First-principles data

GGA-PBEsol gives cubic AgNb [Pm-3m, #221] an energy of mixing from Nb and Ag in the Im-3m structure of 499.2 meV/atom.